Simulation summary

Task: estimate the hybrid DFT (HSE06) result for orthorhombic Co₄Ni₅Pt (space group Amm2) (remark: doubtful: the cells may be in different spin or electronic states, so their differences needn't come from the stated change; another spin order may be lower).
Answer: total magnetic moment per formula unit 12.33 μB

Q: What does DFT (PBEsol) give for tetragonal LaMnRuSi₂ (space group I4̄m2)?
A: The total magnetic moment is 2.49 μB/formula unit.

Q: What does r2SCAN+rVV10 give for monoclinic zirconium trisulfide (space group P2₁/m)?
A: The total magnetic moment is 0.00 μB per formula unit.

Task: estimate the r2SCAN+rVV10 result for trigonal Ba₄ClHN₂ (space group P3̄m1).
Answer: total spin moment 0.00 μB/formula unit

Task: estimate the DFT-LDA result for YbNi4Au (space group F-43m) (remark: 4f moments left out).
Answer: total magnetic moment per formula unit 0.00 μB

Q: What does DFT (r2SCAN) give for Nb2PtAl (space group F-43m)?
A: The net magnetic moment is 0.9 μB per formula unit.

Q: What does AM05+SOC give for tetragonal InNi₂Pd (space group P4/mmm) (remark: another spin order may be lower)?
A: The total spin moment is 0.62 μB/formula unit.

Q: What does DFT (PBEsol) give for cubic Co₄La₃Si₄ (space group I4̄3m) (remark: the magnetic order is undecided)?
A: The net magnetic moment is 1.02 μB per formula unit.

Task: estimate the r2SCAN+rVV10 result for cubic spinel zinc indate.
Answer: magnetic moment per formula unit 0.00 μB

Q: What does DFT (r2SCAN) give for orthorhombic Cd₂O₄Ti (space group Pnma)?
A: The total spin moment is 0.00 μB/formula unit.

Q: What does r2SCAN+rVV10 give for triclinic Bi₃S₆Te (space group P1̄)?
A: The total spin moment per formula unit is 0.00 μB.

Task: estimate the revPBE result for tetragonal CoCuNi (space group I4mm) (remark: another spin order may be lower).
Answer: magnetic moment 2.19 μB/formula unit

Q: What does r2SCAN+U+rVV10 give for monoclinic Cu₁₁O₁₂ (space group C2/m) (remark: the magnetic order is undecided)?
A: The net moment per formula unit is 0.00 μB.

Task: estimate the DFT (r2SCAN) result for triclinic F₆Rb₃Ru (space group P1̄).
Answer: total spin moment 1.0 μB/formula unit

Task: estimate the r2SCANh result for hexagonal gallium(III) nitride.
Answer: magnetic moment 0.00 μB/formula unit

Task: estimate the r2SCAN+rVV10 result for MgGa2S4 (space group I-4).
Answer: magnetic moment per formula unit 0.00 μB

Task: estimate the DFT (r2SCAN) result for Hf3ZrZn8 (space group P3m1).
Answer: total magnetic moment per formula unit 4.17 μB

Q: What does DFT (r2SCAN) give for orthorhombic tellurium dioxide (space group Pnma)?
A: The net moment per formula unit is 0.00 μB.

Task: estimate the r2SCAN+U result for Ca2Ni2O5 (space group Pbam).
Answer: magnetic moment 2.00 μB/formula unit

Task: estimate the r2SCAN+U+rVV10 result for KMnVCl6 (space group P312).
Answer: magnetic moment per formula unit 7.00 μB

Task: estimate the r2SCAN+rVV10 result for tetragonal HfLaSe₅Y (space group P4/nmm).
Answer: M_tot 0.00 μB per formula unit

Q: What does DFT (r2SCAN) give for cubic Cu₃V (space group Pm3̄m) (remark: another spin order may be lower)?
A: The M_tot is 3.32 μB per formula unit.

Q: What does DFT (r2SCAN) give for Fe14CoIr (space group Cmmm)?
A: The net moment is 40.27 μB/formula unit.

Task: estimate the DFT (r2SCAN) result for orthorhombic Ag₂HfS₃ (space group Cmce).
Answer: total magnetic moment 0.00 μB per formula unit